DFT results

orthorhombic AgPt2B (Cmcm) | r2SCAN meta-GGA | closest Pt–B contact distance 2.18 Å | distance between nearest silver atoms 2.80 Å